DFT results

* orthorhombic Ho2Cu2Sn [#65]: r2SCAN (remark: 4f moments left out) net magnetic moment μ 0.00 μB per atom
* monoclinic BaWF7 [#11]: r2SCAN+U net magnetic moment μ 0.11 μB per atom
* L12 CrPt3 [Pm-3m]: r2SCAN (remark: in its own antiferromagnetic order) net magnetic moment μ 0.00 μB per atom; vs measured: saturation moment per atom = 0.545 μB (Cu3Au type, 0 K, ordered state)
* tetragonal RbAmSe4 [#125]: r2SCAN+rVV10 net magnetic moment μ 1.01 μB per atom
* Ti2Ir2CoCuAl2 [P-4m2], spins parallel: HISS net magnetic moment μ 0.15 μB per atom
* monoclinic Na3MnV2Se6 [#12]: r2SCAN net magnetic moment μ 0.67 μB per atom
* trigonal Mn3VSe8 [#164]: r2SCAN+rVV10 net magnetic moment μ 0.85 μB per atom
* orthorhombic MoFeB2 [#38]: r2SCAN net magnetic moment μ 0.59 μB per atom